Computed values

Compound & Symmetry & System & Method & Remark & Result \\
\hline
CaLaMnFeO$_6$ & Pc & - & r2SCAN+U & - & volume 11.3 Å³/atom \\
MgNiGa5 & P4/mmm & - & r²SCAN & metallic, and in good metals electrons carry most of the heat & bulk-to-shear modulus ratio 4.03; v$_l$ 4.11 km s⁻¹; transverse sound velocity 1.77 km s⁻¹; average sound velocity 2.00 km s⁻¹; Debye temperature T$_D$ 236 K; minimum lattice thermal conductivity 0.66 W m⁻¹ K⁻¹ \\
Tl$_2$U$_2$TiS$_6$ & C2/m & - & r2SCAN+rVV10 & - & U local moment 2.16 μB; Ti local moment 0.88 μB \\
Ta5Pd & P4/mmm & - & PBEsol+DMFT & - & max. long-lived d moment (PM state) 0.034 μB; largest unscreened (instantaneous) d-shell local moment 0.858 μB; quasiparticle mass enhancement 1/Z 1.005 \\
BaMg$_2$Ga & Cmcm & - & r²SCAN & - & Drude plasma energy ħΩ_p 3.16 eV; v$_F$,rms 4.45 ×10⁵ m/s; bulk resistivity × electron mean free path 23.3 ×10⁻¹⁶ Ω m²; minimum plasma energy ħω_p 2.83 eV; plasma frequency along the direction where it is highest 3.64 eV; best-axis ρλ 18.8 ×10⁻¹⁶ Ω m² \\
ZnHgS2 & P3m1 & at 2 GPa & DFT-LDA & - & harmonic mean of the directional hole effective masses 0.164 m₀ \\
WC-type NbN & - & - & MN12-SX & - & DOS near E$_F$ (about ±0.2 eV) 0.025 states/eV per atom \\
CaO3 & Aea2 & - & r²SCAN & - & average phonon frequency of the Ca atoms 216 1/cm; average phonon frequency of the O atoms 412 1/cm \\
Zn$_3$Al$_2$Te$_6$ & R3 & - & r²SCAN & - & modulus of rigidity (G) 21 GPa; Young's modulus (Y) 53 GPa \\
Mn$_2$IrSi & I$\bar{4}$m2 & - & r²SCAN & - & unscreened free-carrier plasma energy ħω_p 2.24 eV; energy of the lowest plasmon mode 18.93 eV; solar absorptivity of the opaque material 46 %; luminous transmittance T$_{lum}$ for a 10 nm thin film 18 %; mean imaginary part of the interband dielectric function from 800 to 2500 nm 33 \\
Sr$_2$AuGa$_7$ & P4mm & - & r²SCAN & - & density of states at the Fermi level with spin-orbit coupling 0.28 per eV per atom \\
AuTaS$_3$ & Cmcm & at 8 GPa & r²SCAN & - & DOS near E$_F$ (about ±0.2 eV) 0.043 states/eV per atom \\
Pm2O3 & C2/m & - & r2SCAN shifted to the HSE06 gap & - & index of refraction at 14° to the a-axis for a wavelength of 589 nm 2.01; n(589 nm) at 24° from c 2.06; n$_b$(589 nm) 2.06 \\
RbAg(NO$_3$)$_2$ & P2$_1$/c & - & r²SCAN & - & rms displacement u$_{rms}$ of N along [100] at T = 298 K 0.158 Å; root-mean-square displacement of nitrogen atoms along b at 298 K 0.148 Å; root mean square atomic displacement (N, ∥ c, 298 K) 0.157 Å; rms displacement u$_{rms}$ of O along [100] at T = 298 K 0.189 Å; root-mean-square displacement of oxygen atoms along b at 298 K 0.174 Å; root mean square atomic displacement (O, ∥ c, 298 K) 0.193 Å \\
C$_{10}$H$_8$Br$_2$CdCl$_2$N$_2$ & P2$_1$/c & - & r2SCAN+rVV10 & - & mean atoms-in-molecules (AIM) basin volume for N 13.8 Å^3; mean atoms-in-molecules (AIM) basin volume for H 6.1 Å^3; mean atoms-in-molecules (AIM) basin volume for Cd 16.2 Å^3; mean atoms-in-molecules (AIM) basin volume for C 10.4 Å^3; mean atoms-in-molecules (AIM) basin volume for Br 35.5 Å^3; mean atoms-in-molecules (AIM) basin volume for Cl 31.6 Å^3 \\
β-B$_2$O$_3$ & - & C at the O position, site 8b at 0.21 0.13 0.35, in the growth that favours it most & r2SCAN with HSE06 band edges & further charges may be stable & defect formation energy of the 0 charge state for E$_F$ at the valence band edge 3.56 eV; defect formation energy of the -1 charge state for E$_F$ at the valence band edge 7.20 eV; defect formation energy of the -2 charge state for E$_F$ at the valence band edge 13.99 eV \\